{"formula": "MgMnP (100) surface", "sg": "P4/nmm", "case": "9.3 Å film", "xc": "DFT (LDA)", "density of states within about 0.2 eV of the Fermi level [states/eV per atom]": 0.695, "spin polarisation near the Fermi level [%]": -0.52, "largest spin moment on one atom [μB]": 2.836}
{"formula": "Mg₄HfSiO₈", "sg": "F4̄3m", "xc": "DFT (PBEsol)", "remark": "doubtful", "hole mass (harmonic mean over directions) [m_e]": 2.670}